Calculated properties

Calculations on Sc3GaAl2N6 in Cm (+0.8% uniaxial strain along [001]) with r2SCAN meta-GGA yield a first-shell Sc bond distance (max.) of 2.476 Å and an average strain perpendicular to the loading direction of -0.181 %.